triclinic AuCl<sub>2</sub> (gold(I,III) chloride) (space group P-1, No. 2); rev-vdW-DF2; D<sub>calc</sub>: 5.87 g/cm³; energy relative to competing phases: -13 meV/atom; vs experimental value: AuCl2 (phase not stated): density = 5.1 g/cm³ (288 to 298 K)
Li7MgN3 (space group R-3m); hybrid DFT (HSE06); calculated band gap: 2.64 eV